Computed values

With r²SCAN shifted to the HSE06 gap, we obtain for Ca2 Ge2 O10 Ti1 Zr1 (P-1, No. 2) a long-wavelength refractive index of 1.90, a high-frequency dielectric constant ε_∞ of 3.62, a refractive index at 589 nm of 1.94, a birefringence in the long-wavelength limit of 0.123, a birefringence Δn at 589 nm of 0.139 and a V-number of 35.
Calculations on AgCd2GaSe4 (silver cadmium gallium selenide) (I-42m, No. 121) with r²SCAN+rVV10 with HSE06 band edges yield a p-type doping limit above the VBM of 0.45 eV and an n-type pinning energy below the conduction band minimum of 0.13 eV.
With r²SCAN with HSE06 band edges, we obtain for W3Ta on top of a-SiO2 (remark: a learned potential made the glass; doubtful) a hole injection barrier of 5.069 eV.
With r²SCAN, we obtain for CaAu8Al2 intermetallic (C2/m, No. 12) a density of states at the Fermi level of 0.26 per eV per atom.
With HSE, we obtain for CaGaTiN3 (calcium gallium titanium nitride) (Cc, No. 9) a ΔE_f of -1.13 eV/atom.
With r²SCAN + SOC, we obtain for TiS5 (titanium sulfide) (Cmcm, No. 63) (remark: The undoped crystal's own electrons and holes change the coefficient by 10 μV/K or more up to 10¹⁹ per cm³ at 300 K, up to 10¹⁹ at 600 K and up to 10²⁰ at 900 K, and the second set's often at heavier doping and lower temperature too. Those values, of which some even have their sign reversed, hang on the gap, and on giving electrons and holes the same relaxation time. r2SCAN usually makes a gap too narrow. HSE06 gives these bands a gap of 0.06 eV) an intrinsic Seebeck coefficient along the c axis at 300 K of 32 μV/K, an intrinsic Seebeck coefficient along the c axis at 600 K of 52 μV/K and an intrinsic Seebeck coefficient along the c axis at 900 K of 64 μV/K.
With r²SCAN, we obtain for TlBi2PuO8 (thallium bismuth plutonium oxide) (C2/m, No. 12) an effective mass of electrons of 1.90 m_e.
Calculations on Ca3PdAg2 intermetallic (Cmmm, No. 65) with r²SCAN yield an energy width ΔE of the hyperbolic window of 0.00 eV and a mean imaginary part of the interband dielectric function from 800 to 2500 nm of 16.